Task: estimate the r2SCAN result for V2IrPt8 (space group C2/m).
Answer: average QTAIM atomic volume of V 9.0 Å³, average QTAIM atomic volume of Ir 15.3 Å³ and average QTAIM atomic volume of Pt 16.2 Å³

Task: estimate the r2SCAN+rVV10 result for Ra(H2PO2)2 (space group Ccce).
Answer: average QTAIM atomic volume of Ra 28.1 Å³, average QTAIM atomic volume of H 9.8 Å³, average QTAIM atomic volume of P 4.8 Å³ and average QTAIM atomic volume of O 18.0 Å³

Q: What does r2SCAN+U give for Rb2NpW3O12 (space group R-3m)?
A: The average QTAIM atomic volume of Rb is 30.6 Å³, the average QTAIM atomic volume of Np is 16.4 Å³, the average QTAIM atomic volume of W is 8.5 Å³ and the average QTAIM atomic volume of O is 15.7 Å³.

Q: What does r2SCAN give for HfPtCuZn (space group F-43m)?
A: The average QTAIM atomic volume of Hf is 12.7 Å³, the average QTAIM atomic volume of Pt is 22.4 Å³, the average QTAIM atomic volume of Cu is 14.1 Å³ and the average QTAIM atomic volume of Zn is 12.6 Å³.

Task: estimate the r2SCAN result for CrNi2 (space group Cmcm).
Answer: average QTAIM atomic volume of Cr 10.0 Å³ and average QTAIM atomic volume of Ni 11.6 Å³

Q: What does r2SCAN give for Zr4Fe2N (space group Fd-3m)?
A: The average QTAIM atomic volume of Zr is 15.7 Å³, the average QTAIM atomic volume of Fe is 20.0 Å³ and the average QTAIM atomic volume of N is 12.3 Å³.

Q: What does r2SCAN give for TiCu2P (space group I41/amd)?
A: The average QTAIM atomic volume of Ti is 10.2 Å³, the average QTAIM atomic volume of Cu is 11.2 Å³ and the average QTAIM atomic volume of P is 18.3 Å³.

Q: What does r2SCAN+U give for Mg14AlCrO16 (space group Pmmm)?
A: The average QTAIM atomic volume of Mg is 4.5 Å³, the average QTAIM atomic volume of Al is 3.4 Å³, the average QTAIM atomic volume of Cr is 11.5 Å³ and the average QTAIM atomic volume of O is 14.0 Å³.

Task: estimate the r2SCAN result for W8Ru (space group I4/mmm).
Answer: average QTAIM atomic volume of W 15.6 Å³ and average QTAIM atomic volume of Ru 16.7 Å³

Q: What does r2SCAN give for ScHf4NbSi4 (space group P4/m)?
A: The average QTAIM atomic volume of Sc is 11.6 Å³, the average QTAIM atomic volume of Hf is 15.8 Å³, the average QTAIM atomic volume of Nb is 18.2 Å³ and the average QTAIM atomic volume of Si is 21.1 Å³.

Q: What does r2SCAN give for Ta2Ni4Zn3 (space group P-3m1)?
A: The average QTAIM atomic volume of Ta is 13.8 Å³, the average QTAIM atomic volume of Ni is 13.0 Å³ and the average QTAIM atomic volume of Zn is 12.2 Å³.

Q: What does r2SCAN give for Hf2Rh3Pd3 (space group Pmmm)?
A: The average QTAIM atomic volume of Hf is 12.1 Å³, the average QTAIM atomic volume of Rh is 16.7 Å³ and the average QTAIM atomic volume of Pd is 16.3 Å³.